Simulation summary

We ran r²SCAN on Li2MnZr6Cl15 (space group No. 139) and found that its mean Bader basin volume V_Bader of Li is 3.8 Å3, its mean Bader basin volume V_Bader of Mn is 20.3 Å3, its mean Bader basin volume V_Bader of Zr is 13.9 Å3 and its mean Bader basin volume V_Bader of Cl is 29.9 Å3.

We ran r2SCAN+rVV10 on C8H20Cl5Hg2N (space group No. 2) and found that its mean Bader basin volume V_Bader of N is 7.2 Å3, its mean Bader basin volume V_Bader of H is 6.0 Å3, its mean Bader basin volume V_Bader of Hg is 22.7 Å3, its mean Bader basin volume V_Bader of C is 8.6 Å3 and its mean Bader basin volume V_Bader of Cl is 30.9 Å3.

When La4GaSi3 (space group No. 25) is calculated with r²SCAN, the mean Bader basin volume V_Bader of La is 26.0 Å3, the mean Bader basin volume V_Bader of Ga is 26.0 Å3 and the mean Bader basin volume V_Bader of Si is 27.4 Å3.

When fcc elemental rubidium is calculated with r²SCAN, the mean Bader basin volume V_Bader of Rb is 92.5 Å3.

When Sc3Cu2Al7 (space group No. 166) is calculated with r²SCAN, the mean Bader basin volume V_Bader of Sc is 12.7 Å3, the mean Bader basin volume V_Bader of Cu is 22.7 Å3 and the mean Bader basin volume V_Bader of Al is 16.8 Å3.

We ran r²SCAN on LaIn2Sn2 (space group No. 63) and found that its mean Bader basin volume V_Bader of La is 23.7 Å3, its mean Bader basin volume V_Bader of In is 26.0 Å3 and its mean Bader basin volume V_Bader of Sn is 30.5 Å3.

We ran r²SCAN on LiSmSn2 (space group No. 63) and found that its mean Bader basin volume V_Bader of Li is 3.2 Å3, its mean Bader basin volume V_Bader of Sm is 22.6 Å3 and its mean Bader basin volume V_Bader of Sn is 34.6 Å3.

When Ni2Ga (space group No. 164) is calculated with r²SCAN, the mean Bader basin volume V_Bader of Ni is 11.4 Å3 and the mean Bader basin volume V_Bader of Ga is 11.3 Å3.